{"formula": "Nb2LiNaO6", "sg": "R3, no. 146", "xc": "GGA-PBEsol", "unit cell volume (hexagonal axes, 30 atoms) [Å³]": 340.2}
{"formula": "MoBiN3", "sg": "Ama2, no. 40", "xc": "r²SCAN", "cell volume V [Å³]": 312.7, "number of formula units Z": 4}
{"formula": "MoLiO2", "sg": "P-1, no. 2", "xc": "r²SCAN", "conventional cell volume (Z = 4) [Å³]": 147.2, "volume per atom [Å³]": 9.200}
{"formula": "ordered W0.5Mo0.5Ni2", "sg": "C2/m, no. 12", "xc": "PET-OMat-S (machine-learned potential)", "unit cell volume [Å³]": 148.1, "number of atoms in the cell": 12, "volume per atom [Å³]": 12.34}
{"formula": "CaMg2Al6C6", "sg": "P-31m", "xc": "r2SCAN+D4", "unit cell volume (15 atoms) [Å³]": 178.0}
{"formula": "B4N2PSb", "sg": "Cm", "xc": "GGA-PBEsol", "unit cell volume (16 atoms) [Å³]": 180.3}
{"formula": "TiNaRbTe3", "sg": "Cmcm, no. 63", "xc": "r2SCAN+rVV10", "unit cell volume (24 atoms) [Å³]": 897.1}
{"formula": "NaLi5H4At2", "sg": "C222", "xc": "r²SCAN", "unit cell volume [Å³]": 387.5, "number of atoms in the cell": 24}